Simulation summary

formula, space group, theory, result
In3Ni2Ca3, C2/m, r²SCAN, N(EF) 0.45 per eV per atom
PtV3Hf2, R-3m, HSEsol+SOC, average volume per atom 16 Å³ per atom